First-principles data

With PBEsol+DMFT, we obtain for RuAl$_{2}$ (I4/mmm) a largest lasting moment of a d shell in the paramagnet of 0.031 μB, a largest instantaneous moment of a d shell of 1.382 μB and a mass enhancement of the quasiparticles of 1.091.

Calculations on C$_{10}$H$_{14}$B$_{2}$Cl$_{4}$N$_{2}$O$_{4}$Pd (P$\bar{1}$) with r²SCAN+rVV10 yield an electrons per atom (filled shells, Cl 3p) of 5.5 and a band centre from the valence band top (filled shells, Cl 3p) of -1.97 eV.

Calculations on ordered Mg$_{0.5}$Hg$_{0.5}$S (P3m1) with HSE06+SOC yield a undoped conductivity over relaxation time (a, 900 K) of 0.00018 ×10¹⁸ per Ω m s and a undoped conductivity over relaxation time (c, 900 K) of 0.00012 ×10¹⁸ per Ω m s.

With r²SCAN+SOC, we obtain for holes in Ba$_{3}$Ta$_{2}$O$_{8}$ (R$\bar{3}$m) (remark: The holes are so heavy that they may hop rather than move in bands, which the calculation assumes) a Seebeck coefficient at 600 K (doping 1e+18 per cm³) of 840 μV/K, a Seebeck coefficient at 600 K (doping 1e+19 per cm³) of 641 μV/K, a Seebeck coefficient at 600 K (doping 1e+20 per cm³) of 443 μV/K and a Seebeck coefficient at 600 K (doping 1e+21 per cm³) of 243 μV/K.

Calculations on SrAgScTe3 (Pnma) with r²SCAN+rVV10 shifted to the HSE06 gap yield a theoretical onset above band gap of 0.39 eV, an onset of direct absorption at 10 per μm of 2.33 eV, a direct absorption at 589 nm of 3.7 per μm and an efficiency of an ideal solar cell 0.5 μm thick by direct absorption of 23.2 %.

With r²SCAN, at 300 K with vibrations, we obtain for La$_{2}$Al$_{2}$Pb$_{3}$ (C2/m) a volume at 300 K with vibrations by r2SCAN of 29.49 Å³ per atom.

Calculations on electrons in CsNb(PO$_{4}$)$_{2}$ (C2/m) with HSE06+SOC yield a Seebeck coefficient at 900 K (doping 1e+18 per cm³) of -754 μV/K, a Seebeck coefficient at 900 K (doping 1e+19 per cm³) of -556 μV/K, a Seebeck coefficient at 900 K (doping 1e+20 per cm³) of -359 μV/K and a Seebeck coefficient at 900 K (doping 1e+21 per cm³) of -171 μV/K.

Calculations on SrPtGa2Si (Imm2) with r²SCAN yield a field gradient Vzz (Sr) of 0.39 ×10²¹ V/m², a field gradient's asymmetry (Sr) of 1, a quadrupole coupling size (Sr) of 2.87 MHz, a highest NQR line (Sr) of 0.438 MHz, a field gradient Vzz (Si) of -1.57 ×10²¹ V/m² and a field gradient's asymmetry (Si) of 0.04.

Calculations on BaYPt (P4/nmm) with r²SCAN yield a wavelength (dip in reflectance) of 410 nm and a reflectance (dip in reflectance) of 33 %.

With GGA-PBEsol, we obtain for Zr$_{4}$Mo$_{3}$Re$_{3}$Tc$_{2}$ (P$\bar{6}$m2) a shear modulus of 55 GPa and a Young's modulus of 152 GPa.

Calculations on a chromium-for-vanadium substitution in Ca$_{2}$VO$_{3}$ (C2/m) (1 out of 8) with r²SCAN+rVV10 yield a net spin moment of the cell of 1 μB and a largest spin moment on one atom of 3.311 μB.

Calculations on Y$_{3}$Ga$_{2}$Si$_{3}$ (Cmcm) with r²SCAN yield a unscreened plasma energy of free electrons of 2.71 eV, a least unscreened plasma energy over polarisations of 2.45 eV, a lowest plasmon of 15.09 eV, a sunlight absorbed by an opaque piece of 44 %, a daylight through a 10 nm film of 25 % and a width of hyperbolic range of 0.00 eV.

Calculations on Na$_{2}$LaAcTe$_{4}$ (P2/m) with r²SCAN+rVV10 yield an energy above hull of 3 meV/atom, a cohesive energy of 4.19 eV/atom, a density of 5.43 g/cm³ and a formation energy with spin-orbit coupling of -1.639 eV/atom.

With r²SCAN+U, we obtain for KMgPuBr$_{6}$ (P$\bar{3}$1c) a formation energy of -1.9 eV per atom.

Calculations on ThAsS (P4/nmm) with r²SCAN yield a permittivity at 633 nm (ε1) of 1.8 and a permittivity at 633 nm (ε2) of 5.1.

With an independent-particle absorption spectrum (r²SCAN, shifted to HSE06's gap), we obtain for CsHgScSe$_{3}$ (P3m1) (gap: HSE06, wavelength: 2000, thickness: 500) a theoretical height of the onset of absorption above the band gap of 0.04 eV, a refractive index at 2000 nm of 2.60 and a birefringence at 2000 nm of 0.001.

Calculations on Na6OSe2 (P-3m1) with r²SCAN+SOC yield a valence spin splitting of 0.00 meV, a valence spin splitting coefficient α of 0.00 eV Å, a conduction spin splitting of 0.00 meV and a conduction spin splitting coefficient α of 0.00 eV Å.

Calculations on HfGa$_{2}$Al (I$\bar{4}$m2) with r²SCAN yield a quadrupole coupling size (Al) of 4.76 MHz and a highest NQR line (Al) of 1.43 MHz.

Calculations on Ba$_{3}$Lu$_{2}$O$_{5}$Te (P4/mmm) with r²SCAN, of the electrons alone, at long wavelengths yield a birefringence of 0.021 and a refractive index of 2.162.

With HSE06, we obtain for C14H8N2 (P21/c) a theoretical band gap of 2.9 eV.

With r²SCAN+rVV10, we obtain for Ba$_{11}$Nb$_{6}$S$_{28}$ (P1) a bulk modulus of 44 GPa.

Calculations on a sheet of TiSnPtS$_{6}$ (R3) (number of layers: 4) with HSEsol (remark: doubtful: the cells may differ in a second way, such as a distortion that only some of them made, so their differences needn't come from the stated change) yield a theoretical smallest direct gap of 1.709 eV.

With r²SCAN, we obtain for barium titanate (P6$_{3}$/mmc) a shear modulus of 71.9 GPa, a Young's modulus of 183 GPa, a Poisson ratio of 0.27, a density of 5.70 g/cm³, a hydrostatic bulk modulus of 133 GPa and a universal anisotropy index of 0.40. As measured, BaTiO3 (P4mm) has a shear modulus of 38 GPa (ceramic, 298 K, about 99% dense, ultrasonic), a Young's modulus of 110 GPa (ceramic, poled), a Poisson's ratio of 0.3 (ceramic, poled, 5.55 g/cm3) and a density of 6.02 g/cm³ (300 K). As measured, BaTiO3 (tetragonal, P4mm) has a bulk modulus of 177 GPa (293 K, polycrystal average from single-crystal data).

With r²SCAN, we obtain for MgMnRuGa (F-43m) a reflectance (450 nm) of 55 %, a reflectance (550 nm) of 56 %, a reflectance (633 nm) of 54 % and a reflectance (650 nm) of 53 %.